Calculated properties

According to r²SCAN, harmonic, BO6Sc3 (Pnma) has a ratio of the frequencies just above and just below the lowest phonon gap in r2SCAN (1 for a gapless spectrum) of 1.06, a zero-point energy (ZPE) calculated with r2SCAN of 83.5 meV per atom and an entropy of lattice vibrations at 298 K at the r2SCAN level of 142 J/(mol K). At the DFT (r2SCAN) level, Ir2In3 intermetallic (P-3m1) shows an energy above the convex hull of 24 meV per atom, a cohesive energy of 4.52 eV atom⁻¹, an electronic DOS g(EF) of 0.61 per eV per atom, an unrenormalized Sommerfeld coefficient γ0 of 7.15 mJ/(mol K²), a density ρ of 12.46 g/cm^3 and a spin-orbit-corrected formation energy per atom of -0.214 eV atom⁻¹. At the DFT (r2SCAN) level, O2S2SrYbZn2 (P3m1) shows an energy above the convex hull of 104 meV per atom, a cohesive energy of 4.34 eV atom⁻¹, an electronic DOS g(EF) of 0.23 per eV per atom, an unrenormalized Sommerfeld coefficient γ0 of 4.40 mJ/(mol K²), a density ρ of 5.58 g/cm^3 and a spin-orbit-corrected formation energy per atom of -2.040 eV atom⁻¹. At the PBEsol+DMFT level, Pt2S2Se4Ti (P3m1) (at 4 GPa) shows an electronic specific heat coefficient of 6.435 mJ/(mol K²). At the DFT (r2SCAN) level, Zr6Ir2N (P21/c) shows an energy above the convex hull of 70 meV per atom, a cohesive energy of 6.81 eV atom⁻¹, an electronic DOS g(EF) of 0.73 per eV per atom, an unrenormalized Sommerfeld coefficient γ0 of 15.39 mJ/(mol K²), a density ρ of 8.97 g/cm^3 and a spin-orbit-corrected formation energy per atom of -0.902 eV atom⁻¹. According to DFT (r2SCAN), ScRhZn2 intermetallic (Pmmn) has an energy above the convex hull of 66 meV per atom, a cohesive energy of 3.71 eV atom⁻¹, an electronic DOS g(EF) of 0.45 per eV per atom, an unrenormalized Sommerfeld coefficient γ0 of 4.24 mJ/(mol K²) and a density ρ of 7.60 g/cm^3. At the DFT (PBEsol) level, InGa2Sb3 (Imm2) shows a lowest zone-center optical phonon frequency (negative if imaginary) of 43.08 cm⁻¹, an αV/3 (300 K) of 6.157 ppm/K, a Gruneisen gamma at 300 K of 0.684, a Cp at 300 K of 144.18 J/(mol K) and a S(298.15 K) of 244.62 J/(mol K). According to r²SCAN+rVV10, amorphous silicon boron oxide (B/(Si+B) = 0.14) (remark: a learned potential made the glass) has a phonon entropy at 300 K of 1.66 k_B per atom and a phonon zero-point energy of 108 meV per atom. According to DFT (r2SCAN), the manganese palladium nitride Mn2PdN (R-3m) has an energy above the convex hull of 71 meV per atom, a cohesive energy of 4.33 eV atom⁻¹, an electronic DOS g(EF) of 0.28 per eV per atom, an unrenormalized Sommerfeld coefficient γ0 of 2.60 mJ/(mol K²) and a density ρ of 7.83 g/cm^3. According to r²SCAN+U, Nd2NiO4 (P42/ncm) has a phonon entropy at 50 K of 12.6 J/(mol K), a phonon entropy at 100 K of 44.8 J/(mol K), a phonon entropy at 200 K of 111.3 J/(mol K), a phonon entropy at 298 K of 164.5 J/(mol K), a phonon entropy at 600 K of 274.4 J/(mol K) and a phonon entropy at 1000 K of 360.5 J/(mol K). Experimentally, As (R-3m) has a cohesive energy of 303 kJ/mol (atomisation enthalpy) and a Sommerfeld coefficient of 0.192 mJ/(mol K²). Experimentally, As (grey, rhombohedral, R-3m) has a density of 5.7 g/cm³. According to DFT (r2SCAN), bcc As has an energy above the convex hull of 623 meV per atom, a cohesive energy of 2.25 eV atom⁻¹, an electronic DOS g(EF) of 0.52 per eV per atom, an unrenormalized Sommerfeld coefficient γ0 of 1.21 mJ/(mol K²) and a density ρ of 6.62 g/cm^3. According to DFT (r2SCAN), V5Rh6Ga (Immm) has an energy above the convex hull of 0.0 meV per atom, a cohesive energy of 5.41 eV atom⁻¹, an electronic DOS g(EF) of 0.42 per eV per atom, an unrenormalized Sommerfeld coefficient γ0 of 11.9 mJ/(mol K²) and a density ρ of 9.62 g/cm^3. According to DFT (r2SCAN), the titanium copper germanide TiCuGe2 (P4/nmm) has an energy above the convex hull of 21 meV per atom, a cohesive energy of 4.43 eV atom⁻¹, an electronic DOS g(EF) of 0.50 per eV per atom, an unrenormalized Sommerfeld coefficient γ0 of 4.72 mJ/(mol K²) and a density ρ of 7.17 g/cm^3. According to PBEsol+DMFT, Ta5V intermetallic (P4/mmm) (-3% uniaxial strain along [110]) has an electronic specific heat coefficient of 23.358 mJ/(mol K²). At the DFT (r2SCAN) level, AlAs2LiO7 (C2) shows a phonon entropy at 100 K of 37 J/(mol K), a phonon entropy at 200 K of 110 J/(mol K), a phonon entropy at 298 K of 177 J/(mol K), a phonon entropy at 600 K of 330 J/(mol K) and a phonon entropy at 1000 K of 461 J/(mol K). At the r²SCAN, harmonic level, the cesium sodium tin fluoride CsNaSnF6 (Pbcn) shows an entropy of lattice vibrations at 298 K at the r2SCAN level of 276.3 J/(mol K), a r2SCAN maximum zone-center phonon frequency without the nonanalytic correction of 586 cm⁻¹, a r2SCAN imaginary soft-mode frequency (most negative value, 0 if none) of 0 cm⁻¹, a lowest zone-center optical phonon frequency from r2SCAN (imaginary modes shown as negative) of 28 cm⁻¹, a ⟨ωph⟩ (r2SCAN) of 239 cm⁻¹ and a zero-point energy (ZPE) calculated with r2SCAN of 44.5 meV per atom. At the DFT (r2SCAN) level, the barium yttrium fluoride Ba2YF7 (P21/c) shows a phonon entropy at 50 K of 28 J/(mol K), a phonon entropy at 100 K of 91 J/(mol K), a phonon entropy at 200 K of 206 J/(mol K), a phonon entropy at 298 K of 292 J/(mol K), a phonon entropy at 600 K of 456 J/(mol K) and a phonon entropy at 1000 K of 582 J/(mol K). According to DFT (r2SCAN), Ca3Ni4Zn2 intermetallic (C2/m) has an energy above the convex hull of 0.0 meV per atom, a cohesive energy of 3.31 eV atom⁻¹, an electronic DOS g(EF) of 0.47 per eV per atom, an unrenormalized Sommerfeld coefficient γ0 of 9.99 mJ/(mol K²) and a density ρ of 4.91 g/cm^3. At the r²SCAN+rVV10 level, GeHg2Po4 (I-4) shows an energy above the convex hull of 25 meV per atom, a cohesive energy of 2.20 eV atom⁻¹, an electronic DOS g(EF) of 0.007 per eV per atom, an unrenormalized Sommerfeld coefficient γ0 of 0.119 mJ/(mol K²), a density ρ of 8.84 g/cm^3 and a spin-orbit-corrected formation energy per atom of 0.022 eV atom⁻¹. At the DFT (r2SCAN) level, ScFe2SiC (Cmcm) shows an energy above the convex hull of 6 meV per atom, a cohesive energy of 5.55 eV atom⁻¹, an electronic DOS g(EF) of 0.36 per eV per atom, an unrenormalized Sommerfeld coefficient γ0 of 4.20 mJ/(mol K²) and a density ρ of 5.27 g/cm^3. According to DFT (r2SCAN), the scandium telluride Sc2Te (Pnma) has an isochoric heat capacity CV at T = 50 K of 21.6 J/(mol K), an isochoric heat capacity CV at T = 100 K of 48.9 J/(mol K), an isochoric heat capacity CV at T = 200 K of 66.6 J/(mol K), an isochoric heat capacity CV at T = 298 K of 70.8 J/(mol K), an isochoric heat capacity CV at T = 600 K of 73.8 J/(mol K) and an isochoric heat capacity CV at T = 1000 K of 74.4 J/(mol K). At the r²SCAN, harmonic, at constant volume level, the barium platinum antimonide Ba3PtSb2 (Pnma) shows a r2SCAN harmonic phonon heat capacity at 298 K of 147.6 J/(mol K). According to DFT (r2SCAN), MgPt6Al intermetallic (P4/mmm) has an energy above the convex hull of 8 meV per atom, a cohesive energy of 5.60 eV atom⁻¹, an electronic DOS g(EF) of 0.73 per eV per atom, an unrenormalized Sommerfeld coefficient γ0 of 13.76 mJ/(mol K²), a density ρ of 16.99 g/cm^3 and a spin-orbit-corrected formation energy per atom of -0.645 eV atom⁻¹. At the DFT (r2SCAN) level, Sr2CaSn5 intermetallic (Cmcm) shows an energy above the convex hull of 36 meV per atom, a cohesive energy of 3.35 eV atom⁻¹, an electronic DOS g(EF) of 0.38 per eV per atom, an unrenormalized Sommerfeld coefficient γ0 of 7.12 mJ/(mol K²), a density ρ of 5.50 g/cm^3 and a spin-orbit-corrected formation energy per atom of -0.605 eV atom⁻¹. According to DFT (r2SCAN), Dy4CrGa12 intermetallic (Im-3m) has an isochoric heat capacity CV at T = 50 K of 162 J/(mol K), an isochoric heat capacity CV at T = 100 K of 313 J/(mol K), an isochoric heat capacity CV at T = 200 K of 391 J/(mol K), an isochoric heat capacity CV at T = 298 K of 408 J/(mol K), an isochoric heat capacity CV at T = 600 K of 420 J/(mol K) and an isochoric heat capacity CV at T = 1000 K of 423 J/(mol K). At the r²SCAN, harmonic level, the thallium chromium telluride Tl2Cr3Te6 (C2/m) shows an entropy of lattice vibrations at 298 K at the r2SCAN level of 502 J/(mol K), a r2SCAN maximum zone-center phonon frequency without the nonanalytic correction of 223 cm⁻¹, a r2SCAN imaginary soft-mode frequency (most negative value, 0 if none) of 0 cm⁻¹, a lowest zone-center optical phonon frequency from r2SCAN (imaginary modes shown as negative) of 35 cm⁻¹, a ⟨ωph⟩ (r2SCAN) of 112 cm⁻¹ and a zero-point energy (ZPE) calculated with r2SCAN of 20.9 meV per atom. According to DFT (r2SCAN), Zr8C2N3 (C2/m) has an energy above the convex hull of 97 meV per atom, a cohesive energy of 6.99 eV atom⁻¹, an electronic DOS g(EF) of 0.48 per eV per atom, an unrenormalized Sommerfeld coefficient γ0 of 14.7 mJ/(mol K²) and a density ρ of 6.64 g/cm^3. According to DFT (r2SCAN), Ni–Hf–Al metallic glass (71 at.% Ni, 15 at.% Hf and 14 at.% Al) (remark: a learned potential made the glass; some cells are partly ordered) has a phonon entropy at 300 K of 3.78 k_B per atom and a phonon zero-point energy of 35.6 meV per atom. According to PBEsol+DMFT, a (10-11)-oriented surface of CoNi4 intermetallic (R-3m) (4.2 Å film) has an electronic specific heat coefficient of 128.65 mJ/(mol K²). According to DFT (r2SCAN), Co–Zr metallic glass (84 at.% Co and 16 at.% Zr) (remark: a learned potential made the glass; some cells are partly ordered) has a phonon entropy at 300 K of 3.79 k_B per atom and a phonon zero-point energy of 33.5 meV per atom. In experiments on Rh (Fm-3m), the Sommerfeld coefficient is 4.9 mJ/(mol K²) (from 1.2 to 2.0 K data). According to PBEsol+DMFT, Rh (Fm-3m) has an electronic specific heat coefficient of 3.685 mJ/(mol K²). At the DFT (r2SCAN) level, the lanthanum platinum indium silicide La2Pt4In3Si (P-4m2) shows an energy above the convex hull of 141 meV per atom, a cohesive energy of 5.13 eV atom⁻¹, an electronic DOS g(EF) of 0.56 per eV per atom, an unrenormalized Sommerfeld coefficient γ0 of 13.2 mJ/(mol K²), a density ρ of 10.88 g/cm^3 and a spin-orbit-corrected formation energy per atom of -0.858 eV atom⁻¹.